Calculated properties

Ge4SeS3 in No. 2 by r2SCAN+rVV10 -> pressure coefficient of the highest-frequency mode -0.9 cm-1/GPa, mode Grüneisen parameter γ of the highest optical phonon -0.07, lowest mode Grüneisen constant from 50 cm-1 upwards -0.4, B 26 GPa
CsCl-type YbRh by r2SCAN -> pressure coefficient of the highest-frequency mode 2.5 cm-1/GPa, mode Grüneisen parameter γ of the highest optical phonon 2.00, lowest mode Grüneisen constant from 50 cm-1 upwards 2.0, B 108 GPa
matlockite-type lead fluorobromide by r2SCAN -> pressure coefficient of the highest-frequency mode 0.1 cm-1/GPa, mode Grüneisen parameter γ of the highest optical phonon 0.02, lowest mode Grüneisen constant from 50 cm-1 upwards 0.02, B 33 GPa
Ca3Al2P4 in C2/c by r2SCAN -> pressure coefficient of the highest-frequency mode 8.4 cm-1/GPa, mode Grüneisen parameter γ of the highest optical phonon 1.18, lowest mode Grüneisen constant from 50 cm-1 upwards 0.5, B 61 GPa